Simulation summary

LiNbO3-type ZnSnO3 (R3c, #161) / GGA-PBEsol / unit-cell volume (hexagonal axes) 339.4 Å³ / number of formula units Z 6
orthorhombic IrSi / GGA-PBEsol / unit-cell volume (8 atoms) 112.2 Å³ / volume per atom 14.03 Å³
Mg2CdZnTe4 (I-42m, #121) / PET-OMat-S+D3(BJ) (machine-learned potential) / unit-cell volume 1029 Å³ / number of formula units Z 4
Ti5Ge3 (P6_3/mcm, #193) / HSEsol / unit-cell volume 247.0 Å³ / number of atoms in the cell 16
Ti2FeCu2 (I4/mmm, #139) / r²SCAN / unit-cell volume 132.4 Å³ / number of formula units Z 2
Zn6Te2SSe3 (C2, #5) / GGA-PBEsol / unit-cell volume 565.7 Å³ / number of atoms in the cell 24 / volume per atom 23.57 Å³
MgHfGe2Te6 (R3, #146) / r2SCAN+rVV10 / unit-cell volume (hexagonal axes, 30 atoms) 932.4 Å³
Pd5Al7 (I4mm) / r²SCAN / unit-cell volume 397.8 Å³ / number of formula units Z 2
HgPbGe4Se4Te2 (Cm, #8) / GGA-PBEsol / unit-cell volume (24 atoms) 585.9 Å³
Y4Rh7Si6 (Im-3m) / r²SCAN / unit-cell volume 563.7 Å³ / number of formula units Z 2 / volume per atom 16.58 Å³
Ti5Fe4Rh (P4/mmm, #123) / r²SCAN (remark: doubtful) / unit-cell volume (Z = 1) 135.8 Å³ / volume per atom 13.58 Å³
MgPtSn2 (Fm-3m, #225) / r²SCAN / unit-cell volume (Z = 4) 329.6 Å³
CsPt2Zn2 (I4/mmm) / r²SCAN / unit-cell volume 214.9 Å³ / number of atoms in the cell 10 / volume per atom 21.49 Å³
ScV2O4 (P3_1, #144) / r²SCAN / unit-cell volume 229.9 Å³ / number of formula units Z 3
Au4SnSiS6 (Cm, #8) / r2SCAN+SOC / unit-cell volume (24 atoms) 607.6 Å³
AuIrS2 (R-3m, #166) / LDA / unit-cell volume (hexagonal axes, 12 atoms) 221.2 Å³